HSE06 hybrid DFT predicts that WRuGe (F-43m) has a unit cell volume (Z = 4) of 199.0 Å³ and a volume per atom of 16.58 Å³.
revTPSS predicts that Th3P4-type La3S4 has a unit cell volume (Z = 4) of 660.0 Å³.